compound  symmetry  functional  result
Sn₃CoMn₂  #65  DFT-r2SCAN  cell volume (Z = 2) 231.1 Å³
ZnAgY₂As₂O₂  #115  DFT-r2SCAN  cell volume 141.6 Å³; number of atoms in the cell 8; volume per atom 17.70 Å³
EuOBr  #129  DFT-PBE  cell volume 142.6 Å³; number of formula units Z 2
B2 PdSc  -  B3LYP  unit cell volume 37.02 Å³; number of atoms in the cell 2
AlMoTi₂  #225  PET-OMat-S (machine-learned potential)  volume of the conventional unit cell (16 atoms) 256.4 Å³
Zn₁₁YGe  #12  DFT-r2SCAN  unit cell volume (26 atoms) 404.3 Å³
AgI  P-3m1  r2SCAN+D4  unit cell volume (Z = 2) 130.1 Å³
Ca5Au4In  P4/mmm  SevenNet-0 (machine-learned potential)  unit cell volume (10 atoms) 253.3 Å³; volume per atom 25.33 Å³
Ta3Ag  Pm-3n  SevenNet-l3i5 (machine-learned potential)  unit-cell volume 145.7 Å³; number of formula units Z 2
NbTaNa₂S₆  #146  MACE-MPA-0 (machine-learned potential)  conventional cell volume (hexagonal axes) 664.8 Å³; number of formula units Z 3; volume per atom 22.16 Å³
SmTeF  P4/nmm  r2SCAN+rVV10  unit cell volume (Z = 2) 127.9 Å³
Al₂Sc₂Y₃N₇  #139  DFT-HSE06  volume of the unit cell (28 atoms) 340.7 Å³
In₄Se₃S₂  #12  r2SCAN+rVV10  conventional cell volume (18 atoms) 438.1 Å³
simple cubic Bi  -  rSCAN  unit-cell volume 34.78 Å³; number of atoms in the cell 1
rocksaline MoMgN₂  -  r2SCAN+rVV10  conventional cell volume (8 atoms) 76.72 Å³; volume per atom 9.590 Å³
Mo₂V₄O₁₃  #12  DFT-r2SCAN  volume of the unit cell (38 atoms) 458.3 Å³
CuCo₂Sc₄  #166  MACE-MPA-0 (machine-learned potential)  cell volume V (hexagonal axes) 369.3 Å³; number of atoms in the cell 21
Si₁₀C₈SnGe  #1  PET-OMat-S (machine-learned potential)  unit cell volume 257.4 Å³; number of atoms in the cell 20; volume per atom 12.87 Å³
SnGe₅Si₂  #35  DFT (LDA)  volume of the unit cell 371.1 Å³; number of atoms in the cell 16
GaIn₃AsSb₃  #8  DFT-PBEsol  cell volume V 502.1 Å³; number of atoms in the cell 16
Bi₂RbF₇  #35  DFT-HSE06  unit cell volume 375.0 Å³; number of atoms in the cell 20; volume per atom 18.75 Å³
α-TeO₂  -  SCAN+rVV10  unit cell volume 173.3 Å³; number of atoms in the cell 12; volume per atom 14.44 Å³
IrNi₄Co₄  #139  DFT-r2SCAN  unit cell volume 199.8 Å³; number of atoms in the cell 18; volume per atom 11.10 Å³
SnMgPd  #216  r2SCAN+D3(BJ)-ATM  unit cell volume 247.2 Å³; number of formula units Z 4; volume per atom 20.60 Å³